## NdFe4B4(110) slab (P4_2/n)
r2SCAN meta-GGA results
surface formation energy: 2.15 J/m2

## La3Pd4 (R-3), (3-2-12) surface
DFT (PBEsol) results
surface formation energy: 1.04 J/m2

## Tb4Rh7Sb6(211) slab (Im-3m)
r2SCAN meta-GGA results
surface formation energy: 1.23 J/m2

## HoHSe (P-6m2), (11-22) surface, ending in HoHSe over HoHSe
r2SCAN meta-GGA results
surface formation energy: 1.12 J/m2

## SrMg5Sn2(103) slab (Immm)
r2SCAN meta-GGA results
surface formation energy: 0.61 J/m2

## chalcopyrite cadmium germanium diarsenide(116) slab
r2SCAN+rVV10 results
surface formation energy: 0.75 J/m2

## Be2AlPSe2(21-30) slab (P6_3mc)
r2SCAN meta-GGA results
surface formation energy: 0.70 J/m2

## CaSn2Bi2(001) slab (Cmcm), slab thickness = 4.6 Å
PET-MAD-S 1.6 (machine-learned potential) results
surface formation energy: 0.29 J/m2